First-principles data

| compound | space group | method | result |
|---|---|---|---|
| Sr2CaMg6 | P6/mmm | r2SCAN meta-GGA | mean atoms-in-molecules (AIM) charge on Sr 1.15 e; mean atoms-in-molecules (AIM) charge on Ca 1.25 e; mean atoms-in-molecules (AIM) charge on Mg -0.59 e |
| Zn2SbBr | I-42d | r2SCAN+rVV10 | mean atoms-in-molecules (AIM) charge on Zn 0.53 e; mean atoms-in-molecules (AIM) charge on Sb -0.46 e; mean atoms-in-molecules (AIM) charge on Br -0.60 e |
| Pu2H2I3Br | P3m1 | r2SCAN+rVV10 | mean atoms-in-molecules (AIM) charge on Pu 1.74 e; mean atoms-in-molecules (AIM) charge on H -0.58 e; mean atoms-in-molecules (AIM) charge on I -0.56 e; mean atoms-in-molecules (AIM) charge on Br -0.65 e |
| calcium protactinium plutonium phosphide Ca3Pa2PuP6 | C2/m | r2SCAN meta-GGA | mean atoms-in-molecules (AIM) charge on Ca 1.44 e; mean atoms-in-molecules (AIM) charge on Pa 1.99 e; mean atoms-in-molecules (AIM) charge on Pu 1.58 e; mean atoms-in-molecules (AIM) charge on P -1.65 e |
| intermetallic PdPt9Al2 | P4/mmm | r2SCAN meta-GGA | mean atoms-in-molecules (AIM) charge on Pd 0.16 e; mean atoms-in-molecules (AIM) charge on Pt -0.51 e; mean atoms-in-molecules (AIM) charge on Al 2.21 e |
| Na2YScTe4 | P2/m | r2SCAN+rVV10 | mean atoms-in-molecules (AIM) charge on Na 0.85 e; mean atoms-in-molecules (AIM) charge on Y 1.87 e; mean atoms-in-molecules (AIM) charge on Sc 1.73 e; mean atoms-in-molecules (AIM) charge on Te -1.32 e |
| Cs5IO6 | C2/m | r2SCAN meta-GGA | mean atoms-in-molecules (AIM) charge on Cs 0.83 e; mean atoms-in-molecules (AIM) charge on I 3.52 e; mean atoms-in-molecules (AIM) charge on O -1.28 e |
| intermetallic Ag3Zn2Ga4 | P3m1 | r2SCAN meta-GGA | mean atoms-in-molecules (AIM) charge on Ag -0.15 e; mean atoms-in-molecules (AIM) charge on Zn 0.15 e; mean atoms-in-molecules (AIM) charge on Ga 0.04 e |
| intermetallic Hf5ZrIn6 | Immm | r2SCAN meta-GGA | mean atoms-in-molecules (AIM) charge on Hf 0.79 e; mean atoms-in-molecules (AIM) charge on Zr 0.88 e; mean atoms-in-molecules (AIM) charge on In -0.80 e |
| intermetallic WFeRuZn | F-43m | r2SCAN meta-GGA | mean atoms-in-molecules (AIM) charge on W 0.51 e; mean atoms-in-molecules (AIM) charge on Fe 0.06 e; mean atoms-in-molecules (AIM) charge on Ru -0.77 e; mean atoms-in-molecules (AIM) charge on Zn 0.19 e |
| vanadium iron boride V3Fe5B2 | P4/mbm | r2SCAN meta-GGA | mean atoms-in-molecules (AIM) charge on V 1.07 e; mean atoms-in-molecules (AIM) charge on Fe -0.36 e; mean atoms-in-molecules (AIM) charge on B -0.70 e |
| intermetallic Ba3Au2Al2 | Immm | r2SCAN meta-GGA | mean atoms-in-molecules (AIM) charge on Ba 1.15 e; mean atoms-in-molecules (AIM) charge on Au -2.05 e; mean atoms-in-molecules (AIM) charge on Al 0.32 e |
| CsMo2O11P2 | P21/c | r2SCAN+U | mean atoms-in-molecules (AIM) charge on Cs 0.94 e; mean atoms-in-molecules (AIM) charge on Mo 2.80 e; mean atoms-in-molecules (AIM) charge on P 3.91 e; mean atoms-in-molecules (AIM) charge on O -1.30 e |
| Ca3In2Ga3 | Cmcm | r2SCAN meta-GGA | mean atoms-in-molecules (AIM) charge on Ca 1.35 e; mean atoms-in-molecules (AIM) charge on In -0.60 e; mean atoms-in-molecules (AIM) charge on Ga -0.95 e |
| BaGa2Sn6 | P4/mmm | r2SCAN meta-GGA | mean atoms-in-molecules (AIM) charge on Ba 1.23 e; mean atoms-in-molecules (AIM) charge on Ga -0.37 e; mean atoms-in-molecules (AIM) charge on Sn -0.08 e |
| nickel vanadium sulfide Ni2VS4 | Imma | r2SCAN meta-GGA | mean atoms-in-molecules (AIM) charge on Ni 0.71 e; mean atoms-in-molecules (AIM) charge on V 1.55 e; mean atoms-in-molecules (AIM) charge on S -0.74 e |
| FeZnP2O7 | P-1 | r2SCAN+U | mean atoms-in-molecules (AIM) charge on Zn 1.45 e; mean atoms-in-molecules (AIM) charge on Fe 1.54 e; mean atoms-in-molecules (AIM) charge on P 3.88 e; mean atoms-in-molecules (AIM) charge on O -1.54 e |
| yttrium bismuth selenide Y4BiSe3 | Cmmm | r2SCAN+rVV10 | mean atoms-in-molecules (AIM) charge on Y 1.69 e; mean atoms-in-molecules (AIM) charge on Bi -1.74 e; mean atoms-in-molecules (AIM) charge on Se -1.67 e |
| C6H8Br2HgN2 | P-1 | r2SCAN+rVV10 | mean atoms-in-molecules (AIM) charge on N -1.29 e; mean atoms-in-molecules (AIM) charge on H 0.06 e; mean atoms-in-molecules (AIM) charge on Hg 0.77 e; mean atoms-in-molecules (AIM) charge on C 0.36 e; mean atoms-in-molecules (AIM) charge on Br -0.42 e |
| francium chloride FrCl4 | P1 | r2SCAN+rVV10 | mean atoms-in-molecules (AIM) charge on Fr 0.90 e; mean atoms-in-molecules (AIM) charge on Cl -0.23 e |
| MoW2Te4Se2 | P3m1 | r2SCAN+rVV10 | mean atoms-in-molecules (AIM) charge on W 0.70 e; mean atoms-in-molecules (AIM) charge on Mo 1.11 e; mean atoms-in-molecules (AIM) charge on Te -0.35 e; mean atoms-in-molecules (AIM) charge on Se -0.57 e |
| alpha-MnMoO4-type VCrO4 | - | r2SCAN+U | mean atoms-in-molecules (AIM) charge on Cr 1.95 e; mean atoms-in-molecules (AIM) charge on V 2.31 e; mean atoms-in-molecules (AIM) charge on O -1.07 e |
| intermetallic BaCaLa2Ni | P4/mmm | r2SCAN meta-GGA | mean atoms-in-molecules (AIM) charge on Ba 0.52 e; mean atoms-in-molecules (AIM) charge on Ca 1.16 e; mean atoms-in-molecules (AIM) charge on La 0.21 e; mean atoms-in-molecules (AIM) charge on Ni -2.11 e |
| intermetallic Co3Ni2Pd | C2/m | r2SCAN meta-GGA | mean atoms-in-molecules (AIM) charge on Co 0.20 e; mean atoms-in-molecules (AIM) charge on Ni -0.04 e; mean atoms-in-molecules (AIM) charge on Pd -0.51 e |
| intermetallic Au9InSn2 | P-1 | r2SCAN meta-GGA | mean atoms-in-molecules (AIM) charge on Au -0.26 e; mean atoms-in-molecules (AIM) charge on In 0.91 e; mean atoms-in-molecules (AIM) charge on Sn 0.71 e |
| intermetallic Y4Ga2Sn5 | P2/m | r2SCAN meta-GGA | mean atoms-in-molecules (AIM) charge on Y 1.58 e; mean atoms-in-molecules (AIM) charge on Ga -0.96 e; mean atoms-in-molecules (AIM) charge on Sn -0.88 e |
| lithium barium cadmium arsenide Li2Ba4Cd3As6 | Cmcm | r2SCAN+rVV10 | mean atoms-in-molecules (AIM) charge on Li 0.87 e; mean atoms-in-molecules (AIM) charge on Ba 1.30 e; mean atoms-in-molecules (AIM) charge on Cd 0.36 e; mean atoms-in-molecules (AIM) charge on As -1.34 e |
| YAgS2 | Pnma | r2SCAN meta-GGA | mean atoms-in-molecules (AIM) charge on Ag 0.39 e; mean atoms-in-molecules (AIM) charge on Y 2.06 e; mean atoms-in-molecules (AIM) charge on S -1.23 e |
| dysprosium iron antimonide Dy6FeSb2 | P-62m | r2SCAN+rVV10 | mean atoms-in-molecules (AIM) charge on Dy 1.07 e; mean atoms-in-molecules (AIM) charge on Fe -2.42 e; mean atoms-in-molecules (AIM) charge on Sb -2.00 e |
| C6H15BaO13P3 | P-1 | r2SCAN+rVV10 | mean atoms-in-molecules (AIM) charge on Ba 1.73 e; mean atoms-in-molecules (AIM) charge on H 0.53 e; mean atoms-in-molecules (AIM) charge on C -0.35 e; mean atoms-in-molecules (AIM) charge on P 3.68 e; mean atoms-in-molecules (AIM) charge on O -1.43 e |
| vanadium cobalt silicide VCoSi | P21/m | r2SCAN meta-GGA | mean atoms-in-molecules (AIM) charge on V 1.10 e; mean atoms-in-molecules (AIM) charge on Co -0.71 e; mean atoms-in-molecules (AIM) charge on Si -0.39 e |
| indium gallium fluoride In2GaF5 | I4mm | r2SCAN+rVV10 | mean atoms-in-molecules (AIM) charge on In 0.93 e; mean atoms-in-molecules (AIM) charge on Ga 2.13 e; mean atoms-in-molecules (AIM) charge on F -0.80 e |